Computed values

When Nb2 Si2 Ta1 (P4/mbm) is calculated with PBEsol+DMFT, the electronic specific-heat coefficient γ is 8.430 mJ/(mol K²).